I-42m V3S(110) on Fm-3m Au(110) / r2SCAN+rVV10 / work of separation (WoS): 2.28 J/m² / minimum atom–atom distance between film and substrate: 2.57 Å / ΔΦ (V₃S relative to Au): -0.898 eV
Sr3AgZn (P21/m) / r2SCAN / silver 4d occupation number per atom: 9.9 / occupied Ag 4d band center relative to the Fermi level: -4.93 eV / zinc 3d occupation number per atom: 10 / occupied Zn 3d band center relative to the Fermi level: -7.32 eV
F4̄3m TaRuSb(100) covered by Fm3̄m Al(100) / r2SCAN+rVV10 (remark: this method failed a lab check: work of separation) / work of separation (WoS): 2.95 J/m²
YAcPuO₆ (P3̄1c) / r2SCAN / modulus of the Pu atomic spin moment with SO coupling: 1.83 μB / total spin moment (SOC included): 1.79 μB per formula unit
Sc₂Ti₂Sn₂N (I4/mmm) / r2SCAN / tin 5p occupation number per atom: 3.3 / occupied Sn 5p band center relative to the Fermi level: -2.60 eV / nitrogen 2p occupation number per atom: 4.2 / occupied N 2p band center relative to the Fermi level: -5.14 eV
LaLuO3 (Pnma) / r2SCAN / CBM effective mass: 3.00 m_0
In₂SnO₅ (Cmcm), Mg dopant on an In site (Mg_In) / r2SCAN with HSE06 band edges / acceptor ionization energy (0/-1): 1.30 eV / (0/-1) level's depth below the conduction band minimum: 1.62 eV
WNb₂Mo₃ (Amm2) / r2SCAN / mass density: 11.11 g cm⁻³ / average nearest-neighbor distance ⟨dNN⟩: 2.746 Å / lattice parameter along the a axis: 3.199 Å / unit-cell parameter b: 4.535 Å / c-axis lattice parameter: 13.55 Å / average distance from the W site to its 14 nearest neighbors: 2.960 Å
Lu₂HgS₄ (Fd3̄m) / r2SCAN / electron effective mass mn* (density of states): 0.13 m_0 / effective density of states for electrons at T = 300 K: 1.2e+18 per cm³ / energy distance from the lowest conduction band to the next: 1.45 eV / hole effective mass: 0.87 m_0 / valence-band density-of-states effective mass: 2.2 m_0 / effective DOS Nv (T = 300 K): 8.1e+19 per cm³
SrMgV(PO₄)₂ (P1̄) / r2SCAN+U / phonon cutoff frequency: 1174 cm-1 / highest longitudinal-optic mode frequency at the Brillouin zone centre: 1174 cm-1 / average phonon frequency: 468 cm-1 / Debye temperature from the mean phonon frequency: 897 K / largest phonon band gap: 276 cm-1 / E_ZPE: 87.0 meV atom⁻¹
AgMg2PuO6 (R3) / HSE06 / calculated energy gap: 1.81 eV
Sr₄SnN₄ (P2₁/c) / r2SCAN / magnetic moment: 0.00 μB per atom